With GGA-PBEsol, we obtain for Ba3MgAg2 (#123) a DOS within ~0.2 eV of EF of 0.993 states/eV per atom, a shear modulus (VRH average) of 13.27 GPa, a Young's modulus E in the Hill approximation of 33.54 GPa, an elastic tensor component C11 of 40.18 GPa, an elastic tensor component C12 of 14.82 GPa and an elastic tensor component C13 of 16.99 GPa. Calculations on a Ba3Ga2(110) slab (#15) (thickness t = 18.4 Å) with optPBE-vdW yield a DOS within ~0.2 eV of EF of 0.809 states/eV per atom. With WC, we obtain for Ca2MgNi4Al3 (P-4m2) a DOS within ~0.2 eV of EF of 0.577 states/eV per atom. With rev-vdW-DF2, we obtain for a Hf3Si2(101) slab (#127) (thickness t = 9.6 Å) a DOS within ~0.2 eV of EF of 0.773 states/eV per atom. Calculations on LuCuSb2 (P4/nmm) with SG4 yield a DOS within ~0.2 eV of EF of 0.305 states/eV per atom. With GGA-PBEsol, we obtain for SnAl2C (R-3m) a DOS within ~0.2 eV of EF of 0.261 states/eV per atom, an average Fermi velocity of 10.13 10⁵ m/s, a shear modulus (VRH average) of 44.49 GPa, a Young's modulus E in the Hill approximation of 116.9 GPa, an elastic tensor component C11 of 222.6 GPa and an elastic tensor component C12 of 56.50 GPa. With vdW-DF-cx, we obtain for PdNb2Se6 (#12) ((100) biaxial strain, ε = -0.75%) a DOS within ~0.2 eV of EF of 0.537 states/eV per atom. Calculations on SrMgAgAl2 (#44) with r²SCAN yield a DOS within ~0.2 eV of EF of 0.469 states/eV per atom, an isotropically averaged Drude plasma energy of 5.163 eV and a directionally averaged resistivity–mean free path product of 14.36 10⁻¹⁶ Ω m². With HISS, we obtain for CoNiAg2Al6 (#38) a DOS within ~0.2 eV of EF of 0.174 states/eV per atom. Calculations on Cu2GeS3 (#44) ((100)-plane biaxial strain: +4.5%, cell clamped out of plane) with r²SCAN yield a DOS within ~0.2 eV of EF of 0.068 states/eV per atom and a direction-averaged in-plane stress σip (positive for tension) of 6.966 GPa. Calculations on LaTi2Si2N (#139) (constrained to the LaRu2Si2N lattice) with GGA-PBEsol (remark: doubtful: the average over energy may be far from the value at the Fermi level itself, and can even change the other way) yield a DOS within ~0.2 eV of EF of 1.059 states/eV per atom. With LAK, we obtain for Ag2Zn (#139) a DOS within ~0.2 eV of EF of 0.271 states/eV per atom and an average Fermi velocity of 11.90 10⁵ m/s. With GGA-PBEsol, we obtain for CrRu2Rh6 (#12) ((001) biaxial strain, ε = -1.2%) a DOS within ~0.2 eV of EF of 1.077 states/eV per atom, a total energy per atom referenced to zero strain of 7.703 meV per atom and a direction-averaged in-plane stress σip (positive for tension) of -7.961 GPa. Calculations on a Pd3Se(110) slab (#63) (thickness t = 9.1 Å) with BLYP yield a DOS within ~0.2 eV of EF of 0.664 states/eV per atom. With r²SCAN, we obtain for Zn3STe2 (P-3m1) a DOS within ~0.2 eV of EF of 0.300 states/eV per atom. Calculations on ordered Hf0.2Zr0.8N (#139) ((110) biaxial strain, ε = +1.5%) with GGA-PBEsol yield a DOS within ~0.2 eV of EF of 0.329 states/eV per atom, a total energy per atom referenced to zero strain of 9.966 meV per atom and a direction-averaged in-plane stress σip (positive for tension) of 9.054 GPa.